Simulation summary

We ran r²SCAN on Ba4SrO4 (space group I4/m) and found that its contrast of the reflectance between polarisations at 555 nm is 11 points.